First-principles data

Ca3YPt4 [I4/mmm]; DFT (r2SCAN); volume: 20.9 Å³ per atom
orthorhombic YMgAlS$_4$ [Imma, #74]; DFT (r2SCAN); volume: 21.5 Å³ per atom
tetragonal SrAg$_2$GaSi [I4mm, #107]; DFT (r2SCAN); volume: 21.0 Å³ per atom
rhombohedral PdPt$_3$S$_8$ [R$\bar{3}$m, #166]; r²SCAN+rVV10; volume: 19.8 Å³ per atom
chalcopyrite CuGaTe$_2$, +1.5% strain applied along the [110] axis; hybrid DFT (HSE06); volume: 27.8 Å³ per atom
rhombohedral Ti$_3$Mo$_3$PdAl [R3, #146]; EAM (force field); volume: 17.0 Å³ per atom
tetragonal MgPdAu$_2$ [P4/mmm, #123]; DFT (r2SCAN); volume: 16.3 Å³ per atom
Y3RuB7 [Cmcm]; DFT (r2SCAN); volume: 11.7 Å³ per atom
monoclinic Fr$_2$RaNb$_2$O$_7$ [C2/m, #12]; DFT (r2SCAN); volume: 17.8 Å³ per atom
HfTiNS [R3m]; DFT-LDA; volume: 12.6 Å³ per atom
CsMg2Cu2As3 [Pmmm], at 0.5 GPa; DFT (PBEsol); volume: 22.4 Å³ per atom
triclinic Cu$_2$ZnCdGa$_2$S$_6$ [P1, #1], +2.4% biaxial strain parallel to (001); hybrid DFT (HSE06); volume: 20.8 Å³ per atom
monoclinic Zn$_2$CdGe$_3$As$_6$ [C2, #5]; HSEsol; volume: 22.9 Å³ per atom
cubic Ba$_2$GaNpO$_6$ [Fm$\bar{3}$m, #225]; DFT (r2SCAN); volume: 14.3 Å³ per atom
tetragonal ordered BeTe$_{0.75}$Se$_{0.25}$ [P$\bar{4}$m2, #115]; DFT (r2SCAN); volume: 21.2 Å³ per atom
tetragonal ordered CaIn$_{0.8}$Ga$_{0.2}$ [P4/mmm, #123]; DFT (r2SCAN); volume: 27.5 Å³ per atom